compound	space group	method	remark	result
MgHg2	Pnma	r²SCAN	-	total magnetic moment per formula unit 0.00 μB
Co1 Mo2 Na1 O8	P-1	r²SCAN	-	total spin moment 0.00 μB/formula unit
F6 Na1 Rh1	R-3	LDA	other calculations of this phase find no net moment	magnetic moment 2.00 μB/formula unit
Au1 Cs2 F6 Na1	I4/mmm	r2SCAN+rVV10	-	magnetic moment 0.00 μB per formula unit
Al3 Rh1 Si3 Sr1	Pmm2	r²SCAN	-	total magnetic moment 0.00 μB/formula unit
Hg1 In2 Te4	C2/m	r2SCAN+rVV10	-	net magnetic moment 0.00 μB per formula unit
Hf6 N1 Zn6	Fd-3m	r²SCAN	the magnetic order is undecided	total spin moment per formula unit 1.31 μB
I1 Ru2 Y2	P6_3/mmc	r2SCAN+rVV10	the magnetic order is undecided	total magnetic moment 0.97 μB/formula unit
B2 Be1 S4	I-4	HSEsol	-	magnetic moment 0.00 μB/formula unit
As1 Gd1 Mg1 O1	P4/nmm	r²SCAN	another spin order may be lower	magnetic moment 7.0 μB per formula unit
Al2 Co1 Mn1	P4/mmm	r²SCAN	-	magnetic moment per formula unit 2.54 μB
Br6 Ni1 Tc1	P-31m	r2SCAN+U+rVV10	-	net moment 0.00 μB/formula unit
Cu2CdSnTeSe3	Cm	HSE06+D3	-	magnetic moment 0.00 μB/formula unit
Ca3 Li4 N6 V2	C2/m	r²SCAN	-	total magnetic moment per formula unit 0.00 μB
Ba1 Cu4 O8 Sr1 Y1	Amm2	r²SCAN	-	magnetic moment 0.00 μB/formula unit
Pt2TiSi	Pnma	r²SCAN	-	magnetic moment 0.00 μB per formula unit